Computed values

When TiTaV2Ge2 (P4mm) is calculated with PET-OMAD-S (machine-learned potential), the volume of the unit cell is 88.65 Å³ and the number of atoms in the cell is 6.

When h-MgO (P63/mmc) is calculated with hybrid DFT (HSE06), the volume of the unit cell (Z = 2) is 44.00 Å³.

When BaYAgTe3 (Cmcm) is calculated with hybrid DFT (HSE06), the volume of the unit cell (24 atoms) is 782.2 Å³.

We ran PBE+U on Li2Ni3AlO6 (C2) and found that its volume of the unit cell is 421.4 Å³, its number of atoms in the cell is 48 and its volume per atom is 8.780 Å³.

We ran r²SCAN+rVV10 on magnesium phosphide (Mg3P2) (P4_2/nmc) and found that its volume of the unit cell is 865.6 Å³ and its number of atoms in the cell is 40.

We ran DFT (r2SCAN) on Ta2Cu (I4/mcm) and found that its volume of the unit cell is 190.2 Å³ and its number of atoms in the cell is 12.

When Ca3Sb2P (P-62m) is calculated with MACE-MPA-0 (machine-learned potential), the volume of the unit cell is 357.1 Å³ and the number of formula units Z is 2.

We ran DFT (PBEsol) on Sr3Ag2Sn2P4 (P-3m1) and found that its volume of the unit cell is 260.9 Å³ and its number of formula units Z is 1.

When KLaS2 (R-3m) is calculated with MACE-MPA-0 (machine-learned potential), the volume of the unit cell (hexagonal axes) is 354.4 Å³, the number of atoms in the cell is 12 and the volume per atom is 29.54 Å³.

When SnPb2GeSi8 (Cm) is calculated with MACE-MPA-0 (machine-learned potential), the volume of the unit cell is 592.0 Å³ and the number of atoms in the cell is 24.

When Cs7BaPd12S16 (Cm) is calculated with DFT (r2SCAN), the volume of the unit cell (Z = 2) is 1904 Å³.

We ran DFT (r2SCAN) on Na2PbSiSe4 (I-42m) and found that its volume of the unit cell (16 atoms) is 433.3 Å³.

We ran hybrid DFT (HSE06) on SrCu2S2 (P-3m1) and found that its volume of the unit cell (Z = 1) is 94.51 Å³.

We ran AM05 on rock-salt YAs (Fm-3m) and found that its volume of the unit cell (Z = 4) is 190.3 Å³.

When CaLiBi (P4/nmm) is calculated with WC, the volume of the unit cell (Z = 2) is 156.3 Å³ and the volume per atom is 26.06 Å³.

When BaSc2SnO6 (R32) is calculated with PET-OMat-S (machine-learned potential), the volume of the unit cell (hexagonal axes, 30 atoms) is 419.2 Å³ and the volume per atom is 13.97 Å³.

When sodium disulfide (NaS) (I4/mmm) is calculated with vdW-DF3-opt1, the volume of the unit cell (8 atoms) is 228.2 Å³.

When pyrite-type platinum pernitride is calculated with N12, the volume of the unit cell is 109.8 Å³ and the number of formula units Z is 4.

We ran DFT (r2SCAN) on ZrPt6Ga (P4/mmm) and found that its volume of the unit cell (Z = 1) is 125.0 Å³.

When CuIn (P4/mmm) is calculated with SevenNet-0 (machine-learned potential), the volume of the unit cell (2 atoms) is 35.39 Å³ and the volume per atom is 17.69 Å³.

We ran DFT (r2SCAN) on Nb2Co2InBi (I-42d) and found that its volume of the unit cell (24 atoms) is 429.8 Å³.

We ran r²SCAN+U on CsCr3TeO8 (C2/m) and found that its volume of the unit cell (Z = 2) is 450.8 Å³.

We ran r²SCAN+rVV10 on ScTeI7 (R-3) and found that its volume of the unit cell (hexagonal axes, 162 atoms) is 6469 Å³ and its volume per atom is 39.93 Å³.

We ran rev-vdW-DF2 on Mo3Se5Te (Cm) and found that its volume of the unit cell is 385.0 Å³, its number of atoms in the cell is 18 and its volume per atom is 21.39 Å³.